{"formula": "monoclinic BiXeF₇", "sg": "P2₁/m", "xc": "r2SCAN meta-GGA", "cell volume V (Z = 2) [Å³]": 384.5, "volume per atom [Å³]": 21.36}
{"formula": "tetragonal Zn₂Cu", "sg": "P4/nmm", "xc": "DFT (PBEsol)", "cell volume V (6 atoms) [Å³]": 77.59}
{"formula": "cubic SnS₂", "sg": "Fd3̄m", "xc": "PBE+D3(BJ)", "cell volume V (Z = 16) [Å³]": 1110}
{"formula": "trigonal CaTiO₂Te", "sg": "P3m1", "xc": "MACE-MPA-0 (machine-learned potential)", "cell volume V (5 atoms) [Å³]": 83.01}
{"formula": "tetragonal TaNb₄", "sg": "I4/m", "xc": "r2SCAN meta-GGA", "cell volume V [Å³]": 180.2, "number of formula units Z": 2, "volume per atom [Å³]": 18.02}
{"formula": "orthorhombic CsZnTlF₄", "sg": "Fmm2", "xc": "HSE06 hybrid DFT", "cell volume V (Z = 4) [Å³]": 528.9}
{"formula": "tetragonal TmBi₂S₄Br", "sg": "P4/mmm", "xc": "MACE-MPA-0 (machine-learned potential)", "cell volume V (Z = 1) [Å³]": 209.6}
{"formula": "monoclinic Ba₇Ta₁₆TcO₄₈", "sg": "Cm", "xc": "r2SCAN meta-GGA", "cell volume V [Å³]": 2236, "number of formula units Z": 2}
{"formula": "RbK2As7", "sg": "Cc", "xc": "r2SCAN meta-GGA", "cell volume V (40 atoms) [Å³]": 1346}
{"formula": "AlB2-type HfB₂", "xc": "optB88-vdW", "cell volume V [Å³]": 29.76, "number of atoms in the cell": 3, "volume per atom [Å³]": 9.921}
{"formula": "triclinic GeV₃OS₄", "sg": "P1̄", "xc": "r2SCAN+rVV10", "cell volume V [Å³]": 1185, "number of atoms in the cell": 72}
{"formula": "monoclinic Sr₂HgUO₆", "sg": "C2/m", "xc": "r2SCAN meta-GGA", "cell volume V (20 atoms) [Å³]": 339.4, "volume per atom [Å³]": 16.97}